{"compound": "NbTaC", "space_group": "P21/m", "method": "optB88-vdW", "unit-cell volume (6 atoms) [Å³]": 84.88}
{"compound": "IrCo₃", "space_group": "P-6m2", "method": "MACE-MPA-0 (machine-learned potential)", "unit-cell volume [Å³]": 97.14, "number of formula units Z": 2}
{"compound": "TiMo₂B₂", "space_group": "P4/mbm", "method": "r²SCAN", "volume of the unit cell (10 atoms) [Å³]": 112.5}
{"compound": "BiIn₂FeO₆", "space_group": "R3", "method": "PBEsol", "remark": "not the ground state", "unit cell volume (hexagonal axes, Z = 3) [Å³]": 386.4}
{"compound": "Mo2N", "space_group": "R-3m", "method": "r²SCAN", "unit-cell volume (hexagonal axes) [Å³]": 107.6, "number of atoms in the cell": 9}
{"compound": "ScPd₂Ga", "space_group": "P4/mmm", "method": "TM", "unit cell volume [Å³]": 64.09, "number of atoms in the cell": 4, "volume per atom [Å³]": 16.02}
{"compound": "wurtzite AlN", "space_group": "P63mc", "method": "SevenNet-l3i5 (machine-learned potential)", "volume of the conventional unit cell (Z = 2) [Å³]": 42.51}
{"compound": "CaBiO₃", "space_group": "R-3", "method": "r²SCAN", "conventional cell volume (hexagonal axes) [Å³]": 453.4, "number of formula units Z": 6}
{"compound": "MgAgTe2", "space_group": "Amm2", "method": "LDA", "unit-cell volume (Z = 2) [Å³]": 195.9}
{"compound": "SrPd₂ZnAl", "space_group": "I-4m2", "method": "r²SCAN", "unit cell volume [Å³]": 199.8, "number of formula units Z": 2}
{"compound": "ErCo₃B₂", "space_group": "P6/mmm", "method": "PBEsol", "volume of the unit cell (Z = 1) [Å³]": 62.41}
{"compound": "CoPt₂NiSi₄", "space_group": "Pm", "method": "PBEsol", "cell volume [Å³]": 105.5, "number of atoms in the cell": 8, "volume per atom [Å³]": 13.18}
{"compound": "BaIn₂", "space_group": "P6/mmm", "method": "PET-OMAD-S (machine-learned potential)", "unit-cell volume [Å³]": 99.20, "number of formula units Z": 1, "volume per atom [Å³]": 33.07}
{"compound": "YTiN₂", "space_group": "P6₃/mmc", "method": "r²SCAN", "conventional cell volume [Å³]": 94.80, "number of atoms in the cell": 8}
{"compound": "thallium gallium telluride (TlGaTe₂)", "space_group": "I4/mcm", "method": "PBE", "volume of the conventional unit cell [Å³]": 518.1, "number of atoms in the cell": 16, "volume per atom [Å³]": 32.38}
{"compound": "HfTiSi₄", "space_group": "F222", "method": "RPBE", "volume of the conventional unit cell [Å³]": 372.4, "number of atoms in the cell": 24}
{"compound": "NaTlS₃", "space_group": "Cm", "method": "r²SCAN+rVV10", "conventional cell volume [Å³]": 252.4, "number of atoms in the cell": 10}
{"compound": "Pb₂SiGe₃", "space_group": "P3m1", "method": "PBEsol", "volume of the conventional unit cell [Å³]": 332.2, "number of formula units Z": 2}
{"compound": "Pb₂TaSnO₆", "space_group": "P4/mmm", "method": "PBE", "volume of the conventional unit cell (Z = 1) [Å³]": 145.4}
{"compound": "Ga2AlBi3", "space_group": "Pmm2", "method": "r²SCAN", "volume of the conventional unit cell (12 atoms) [Å³]": 385.8}
{"compound": "Cu3TaS3Te", "space_group": "R3m", "method": "BEEF-vdW", "unit cell volume (hexagonal axes, 24 atoms) [Å³]": 554.6}
{"compound": "Ag5Au6Zn", "space_group": "Cmmm", "method": "r²SCAN", "cell volume (24 atoms) [Å³]": 410.4}
{"compound": "tetraindium tritelluride (In₄Te₃)", "space_group": "Pnnm", "method": "HSE06", "conventional cell volume [Å³]": 930.2, "number of formula units Z": 4}
{"compound": "Fe₂AsTe", "space_group": "P6₃/mmc", "method": "PBEsol", "cell volume [Å³]": 119.7, "number of formula units Z": 2, "volume per atom [Å³]": 14.96}
{"compound": "NaCl-type neptunium arsenide", "method": "r²SCAN+rVV10", "conventional cell volume (Z = 4) [Å³]": 206.2}
{"compound": "Mo₂SSe₃", "space_group": "P3m1", "method": "optB88-vdW", "unit cell volume [Å³]": 124.7, "number of formula units Z": 1}
{"compound": "LaAu", "space_group": "Cmcm", "method": "PET-OMat-S (machine-learned potential)", "unit cell volume [Å³]": 223.5, "number of atoms in the cell": 8, "volume per atom [Å³]": 27.93}
{"compound": "NbCr₆Sn₃Ge₃", "space_group": "P3m1", "method": "r²SCAN", "unit cell volume (Z = 1) [Å³]": 196.5}
{"compound": "GaSO₃Cl₂F", "space_group": "P1", "method": "r²SCAN+rVV10", "volume of the unit cell (8 atoms) [Å³]": 158.0}
{"compound": "InGa2AlSb4", "space_group": "Cm", "method": "r²SCAN", "unit-cell volume [Å³]": 488.8, "number of formula units Z": 2}
{"compound": "Ti₇C₃N₄", "space_group": "I4mm", "method": "GFN1-xTB (tight binding)", "unit-cell volume (28 atoms) [Å³]": 265.8}
{"compound": "FrZnAs", "space_group": "P-6m2", "method": "PBEsol", "cell volume V (Z = 1) [Å³]": 91.83, "volume per atom [Å³]": 30.61}